Calculations on Y5O4(SeO3)2Cl3 (C2/m) with DFT (r2SCAN) yield a field gradient Vzz (Se) of -36.7 ×10²¹ V/m² and a field gradient's asymmetry (Se) of 0.10. Calculations on TlIn2PaCl8 (P2/m) with hybrid DFT (HSE06) yield a calculated least direct gap of 1.82 eV, a calculated band gap with spin-orbit coupling of 1.64 eV and a calculated least direct gap with spin-orbit coupling of 1.65 eV. With r2SCAN+rVV10 with HSE06 band edges, we obtain for the Li interstitial in tellurite (tellurium dioxide) (in the growth that favours it most) (remark: further charges may be stable) a formation energy with Fermi level in mid gap of 0.41 eV. Calculations on Sc2ZnIn5 (Amm2) with DFT (r2SCAN) yield a plasma frequency of 4.46 eV, a rms Fermi velocity of 6.47 ×10⁵ m/s, a resistivity times mean free path of 17.1 ×10⁻¹⁶ Ω m², a lowest plasma frequency of 4.31 eV, a highest plasma frequency of 4.55 eV and a resistivity times mean free path along best axis of 15.7 ×10⁻¹⁶ Ω m². Calculations on IrBiS (P213) with PET-OMAD-S (machine-learned potential) yield a bulk modulus of 139 GPa. With r2SCAN+rVV10 with HSE06 band edges, we obtain for a Li-for-Mg substitution in MgIn2SnAs4 (I-42m) (in the growth that favours it most) a formation energy with Fermi level in mid gap of 0.61 eV. With r2SCAN+U+rVV10, we obtain for KBiCuCl6 (C2) a mean Bader charge (K) of 0.88 e, a mean Bader charge (Bi) of 1.76 e, a mean Bader charge (Cu) of 1.05 e and a mean Bader charge (Cl) of -0.61 e. With DFT (r2SCAN), we obtain for Er2Rh3Ge (R-3m) a permittivity at 633 nm (ε1) of -1.5 and a permittivity at 633 nm (ε2) of 24. Calculations on the C49-type ZrSi2 (111)–Pd (111) interface with r2SCAN+rVV10 yield a spacing of 1.43 Å. With r2SCAN+U, we obtain for VSb4O12 (P1) an other spins edge below the valence band top of 0.45 eV and an other spins edge above the conduction band bottom of 0.07 eV. Calculations on ternary skutterudite Co2Sn3Se3 with hybrid DFT (HSE06) yield a calculated band gap of 0.93 eV. Calculations on SmIrSi3 (I4mm) with DFT (r2SCAN) (remark: 4f levels left out) yield a calculated band gap with spin-orbit coupling of 0.00 eV. With DFT-PBEsol, we obtain for LaSm5IrSe2 (Amm2) a density of 8.868 g/cm³, a mean distance to the nearest neighbour of 3.019 Å, a lattice constant a of 3.999 Å, a lattice constant b of 14.27 Å, a lattice constant c of 8.144 Å and a mean distance from the Sm site to its first shell of neighbours of 3.082 Å. Calculations on rubidium tetrafluoroaluminate (Pmmn) with hybrid DFT (HSE06) yield a calculated least direct gap of 9.62 eV. With r2SCAN+U, we obtain for Ag2CuMnO4 (P2/m) an energy above hull of 51 meV/atom and a density of 6.96 g/cm³. Calculations on ZrPtSe2Te2 (P3m1) (+0.75% uniaxial strain along [11-20]) with rVV10 yield a density of states within about 0.2 eV of the Fermi level of 0.235 states/eV per atom, an energy relative to the unstrained cell of 0.377 meV/atom and a uniaxial stress, positive in tension of 0.627 GPa. Calculations on Nb6IrSb (Pm-3) with DFT (r2SCAN) yield an electrons per atom (filled shells, Sb 5p) of 3.3 and a band centre from the Fermi level (filled shells, Sb 5p) of -4.65 eV. With DFT (r2SCAN), we obtain for Y3MgCu8 (R3m) a states at the Fermi level per eV per atom of its element (Y 4d) of 1.13 and a states at the Fermi level per eV per atom of its element (Cu 3d) of 0.16. Calculations on Ba4IrAu (C2/c) with r2SCAN+rVV10 yield a states at the Fermi level per eV per atom of its element (Ba 5d) of 0.52, a states at the Fermi level per eV per atom of its element (Ir 5d) of 0.11 and a states at the Fermi level per eV per atom of its element (Au 5d) of 0.012. With hybrid DFT (HSE06), we obtain for O3-type NaCrS2 (R-3m) an electronic permittivity of 6.25, a refractive index of 2.50, a birefringence of 0.568, a reflectance below the gap of 0.184 and an electronic polarisability of 10.9 Å³ per formula unit. With r2SCAN with HSE06 band edges, we obtain for a H-site vacancy in K2HfH6 (P-62m) (site 3g at 0.69 0 0.5) a unpaired electrons (charge +1) of 0.00, a unpaired electrons (charge 0) of 1 and a unpaired electrons (charge -1) of 0.00. Calculations on Ba3YSn2O9 (P-3m1) with hybrid DFT (HSE06) yield a calculated gap of one spin of 4.70 eV. Calculations on MgZnSe2 (Pmn21) with r2SCAN+rVV10 yield a bulk modulus of 58 GPa. Calculations on Pb2EuSbO6 (R-3) with DFT (r2SCAN) yield an energy above hull of 43 meV/atom, a cohesive energy of 4.61 eV/atom, a density of 8.78 g/cm³ and a formation energy with spin-orbit coupling of -1.806 eV/atom.